Simulation summary

We ran MACE-MPA-0 (machine-learned potential) on Cl3 In4 N3 (space group Cm, no. 8) (remark: doubtful: it relaxed to a cell whose proportions differ from the given one's by over 8%) and found that its unit cell volume is 449.4 Å³ and its number of atoms in the cell is 20. We ran r2SCANh on GeSeS (space group P21/c) and found that its unit cell volume is 329.3 Å³, its number of formula units Z is 4 and its volume per atom is 27.44 Å³. We ran DFT-r2SCAN on Ga8 Pd3 Tb3 (space group Imm2, no. 44) and found that its unit cell volume (28 atoms) is 507.6 Å³. We ran DFT-r2SCAN on Lu1 Mn1 Pt1 (space group P-62m, no. 189) and found that its unit cell volume is 173.6 Å³ and its number of formula units Z is 3. When LaTaO4 (space group Cmc21) is calculated with DFT-PBE, the unit cell volume (Z = 4) is 333.4 Å³. When weberite-type La3TaO7 (space group Cmcm, no. 63) is calculated with DFT-HSE06, the unit cell volume is 658.2 Å³ and the number of atoms in the cell is 44. We ran SCAN+rVV10 on Sc2Hf2O7 (space group Fd-3m) and found that its unit cell volume is 1036 Å³ and its number of atoms in the cell is 88. We ran PET-OMAD-S (machine-learned potential) on Hf2ZrO6 (space group Immm) and found that its unit cell volume (18 atoms) is 191.8 Å³ and its volume per atom is 10.65 Å³. We ran DFT-r2SCAN on Ir1 Pt3 (space group P4/mmm, no. 123) and found that its unit cell volume (Z = 1) is 60.12 Å³. When 1T-TiTe2 (space group P-3m1) is calculated with DFT (LDA), the unit cell volume (3 atoms) is 73.74 Å³. We ran r2SCAN+D3(BJ)-ATM on Cd1 Mg3 O4 (space group Cmmm, no. 65) and found that its unit cell volume is 164.1 Å³ and its number of formula units Z is 2. We ran PET-OMat-S (machine-learned potential) on SrMgSb (space group I4/mmm) and found that its unit cell volume is 359.3 Å³ and its number of formula units Z is 4. When Ag2 O6 P1 V1 (space group C2/m, no. 12) is calculated with DFT-r2SCAN, the unit cell volume (Z = 4) is 488.0 Å³. When As1 La2 S1 (space group P4/mmm, no. 123) is calculated with DFT-PBEsol, the unit cell volume is 106.2 Å³ and the number of formula units Z is 1. When I1 La1 O4 Y2 (space group P4/mmm, no. 123) is calculated with DFT-HSE06, the unit cell volume is 153.1 Å³ and the number of atoms in the cell is 8. When Cd2 O3 Zn1 (space group Immm, no. 71) is calculated with DFT-PBE, the unit cell volume is 150.5 Å³, the number of formula units Z is 2 and the volume per atom is 12.54 Å³.